| Compound | Symmetry | Method | Calculated band gap E_g [eV] |
|---|---|---|---|
| monoclinic RbLiTiS3 (rubidium lithium titanium sulfide) | C2/c | HSE06 | 2.1 |
| monoclinic Rb2LiRuBr6 (rubidium lithium ruthenium bromide) | C2/m | HSE06 | 1.9 |